## SrCrF6 [R-3]
r²SCAN+rVV10 results
net moment: 2.0 μB/formula unit